At the r2SCAN+U level, UGeCl6 (space group R-3) shows a magnitude of C$_{Q}$(Cl) of 17.6 MHz and a maximum chlorine nuclear quadrupole resonance (NQR) frequency of 8.97 MHz.
According to r2SCAN, ScPt7Si2 (space group I4/mmm) has a volume of 15.6 Å³/atom.